Simulation summary

K₄BeBi₂ [R-3m] by r2SCAN+rVV10 -> Bi NQCC (absolute value) 35.1 MHz, highest pure quadrupole resonance frequency of bismuth 5.85 MHz
BiGa2RuO8 [Cmmm] by r²SCAN -> Ga NQCC (absolute value) 14.8 MHz, highest pure quadrupole resonance frequency of gallium 7.43 MHz, Vzz(Ru) -19.2 ×10²¹ V/m², EFG asymmetry parameter η at the Ru site 0.63, Ru NQCC (absolute value) 214 MHz, highest pure quadrupole resonance frequency of ruthenium 60.1 MHz
AgZrTa [Cmme] by PET-OMAD-S (machine-learned potential) (remark: without LO-TO splitting) -> maximum zone-center phonon frequency (no LO-TO splitting) 179 1/cm
PdTiO₄ [Cmmm], temp. 600 K by r²SCAN -> phonon thermal conductivity along the a axis 5.9 W/m·K, LTC along the b-axis 5.8 W/m·K, phonon thermal conductivity parallel to c 13 W/m·K
tetragonal YPO₄, nickel incorporated on the yttrium sublattice (NiY), defect formation energy minimized over growth conditions by r2SCAN with HSE06 band edges -> energy of formation for net charge +1 with the electron chemical potential at the VBM 2.46 eV, energy of formation for net charge 0 with the electron chemical potential at the VBM 2.99 eV, energy of formation for net charge -1 with the electron chemical potential at the VBM 4.20 eV, energy of formation for net charge -2 with the electron chemical potential at the VBM 9.74 eV, energy of formation for net charge -3 with the electron chemical potential at the VBM 16.97 eV
TlCuThSe₃ [Cmcm], copper monovacancy (VCu), defect formation energy minimized over growth conditions by r2SCAN+rVV10 with HSE06 band edges -> energy of formation for net charge +1 with the electron chemical potential at the VBM 1.28 eV, energy of formation for net charge 0 with the electron chemical potential at the VBM 1.11 eV, energy of formation for net charge -1 with the electron chemical potential at the VBM 1.13 eV
K₂Ag₂HfTe₄ [C222] by r2SCAN+rVV10 -> density-of-states mass of conduction electrons 0.59 m₀, NC (300 K) 1.1e+19 per cm³, energy separation to the next conduction band 0.49 eV, effective hole mass 0.68 m₀, mdh* 0.75 m₀, NV (300 K) 1.6e+19 per cm³
(01-12)-oriented Ba₄Nb₂O₉ surface [P-3m1], a half-occupied layer of O termination above Nb by r²SCAN -> direction-averaged surface stress (tensile positive) 0.0 N/m